{"compound": "ordered BaTe₀.₅Se₂.₅", "space_group": "#8", "system": "electrons as charge carriers", "method": "r2SCAN + SOC", "remark": "The undoped crystal's own electrons and holes change the coefficient by 10 μV/K or more up to 10¹⁸ per cm³ at 600 K and up to 10¹⁹ at 900 K, and the second set's often at heavier doping and lower temperature too. Those values hang on the gap, and on giving electrons and holes the same relaxation time. r2SCAN usually makes a gap too narrow. HSE06 gives these bands a gap of 0.99 eV", "S (900 K, doping 1e+18 cm⁻³) [μV K⁻¹]": -196, "S (900 K, doping 1e+19 cm⁻³) [μV K⁻¹]": -387, "S (900 K, doping 1e+20 cm⁻³) [μV K⁻¹]": -252, "S (900 K, doping 1e+21 cm⁻³) [μV K⁻¹]": -121}
{"compound": "CdPd3O4", "space_group": "Pm-3n", "system": "electrons", "method": "r2SCAN + SOC", "remark": "The undoped crystal's own electrons and holes change the coefficient by 10 μV/K or more up to 10²¹ per cm³ at 300 K, up to 10²¹ at 600 K and up to 10²¹ at 900 K, and the second set's often at heavier doping and lower temperature too. Those values, of which some even have their sign reversed, hang on the overlap, and on giving electrons and holes the same relaxation time. r2SCAN can close a real gap", "S (900 K, doping 1e+18 cm⁻³) [μV K⁻¹]": 24, "S (900 K, doping 1e+19 cm⁻³) [μV K⁻¹]": 24, "S (900 K, doping 1e+20 cm⁻³) [μV K⁻¹]": 17, "S (900 K, doping 1e+21 cm⁻³) [μV K⁻¹]": -40}